We ran PBEsol+DMFT on intermetallic CaNi<sub>3</sub>ZnAl (space group P2/m, no. 10) (-1.5% uniaxial strain along [100]) and found that its Sommerfeld parameter γ is 9.012 mJ/(mol K²). We ran r2SCAN on Sr<sub>2</sub>VO<sub>3</sub>(PO<sub>4</sub>) (space group Cm, no. 8) and found that its vibrational entropy S<sub>vib</sub> at T = 50 K is 26 J/(mol K), its vibrational entropy S<sub>vib</sub> at T = 100 K is 77 J/(mol K), its vibrational entropy S<sub>vib</sub> at T = 200 K is 167 J/(mol K), its vibrational entropy S<sub>vib</sub> at T = 298 K is 240 J/(mol K), its vibrational entropy S<sub>vib</sub> at T = 600 K is 396 J/(mol K) and its vibrational entropy S<sub>vib</sub> at T = 1000 K is 526 J/(mol K). When GeV<sub>4</sub>Te<sub>4</sub>S<sub>4</sub> (space group F-43m, no. 216) is calculated with r2SCAN, the vibrational entropy S<sub>vib</sub> at T = 50 K is 44 J/(mol K), the vibrational entropy S<sub>vib</sub> at T = 100 K is 139 J/(mol K), the vibrational entropy S<sub>vib</sub> at T = 200 K is 299 J/(mol K), the vibrational entropy S<sub>vib</sub> at T = 298 K is 413 J/(mol K), the vibrational entropy S<sub>vib</sub> at T = 600 K is 629 J/(mol K) and the vibrational entropy S<sub>vib</sub> at T = 1000 K is 793 J/(mol K). We ran r2SCAN on Zr4Ta2Al3C3 (space group C2/c) and found that its E<sub>hull</sub> is 29 meV/atom, its atomization energy per atom is 6.76 eV/atom, its DOS at the Fermi level is 0.30 per eV per atom, its unenhanced Sommerfeld coefficient γ is 8.5 mJ/(mol K²), its crystal density is 7.24 g cm⁻³ and its formation energy with SOC is -0.734 eV/atom. We ran r2SCAN on intermetallic LaAu<sub>5</sub>Ga<sub>2</sub> (space group Immm, no. 71) and found that its E<sub>hull</sub> is 28 meV/atom, its atomization energy per atom is 3.83 eV/atom, its DOS at the Fermi level is 0.35 per eV per atom, its unenhanced Sommerfeld coefficient γ is 6.56 mJ/(mol K²), its crystal density is 13.06 g cm⁻³ and its formation energy with SOC is -0.497 eV/atom. We ran r2SCAN+rVV10 on Bi<sub>2</sub>O<sub>3</sub>–PbO–BaO glass (27.4 mol% Bi<sub>2</sub>O<sub>3</sub>, 47.1 mol% PbO, 25.5 mol% BaO) (remark: a learned potential made the glass) and found that its S<sub>vib</sub> at T = 300 K is 3.96 k_B per atom and its zero point energy E<sub>ZP</sub> is 43.5 meV/atom. We ran r2SCAN on intermetallic Zn<sub>13</sub>Al<sub>2</sub> (space group R-3m, no. 166) and found that its E<sub>hull</sub> is 89 meV/atom, its atomization energy per atom is 1.67 eV/atom, its DOS at the Fermi level is 0.26 per eV per atom, its unenhanced Sommerfeld coefficient γ is 9.2 mJ/(mol K²) and its crystal density is 6.03 g cm⁻³. We ran r2SCAN on intermetallic Sc<sub>3</sub>PdGa<sub>5</sub> (space group P-62m, no. 189) and found that its E<sub>hull</sub> is 0.0 meV/atom, its atomization energy per atom is 4.17 eV/atom, its DOS at the Fermi level is 0.26 per eV per atom, its unenhanced Sommerfeld coefficient γ is 5.58 mJ/(mol K²) and its crystal density is 6.27 g cm⁻³.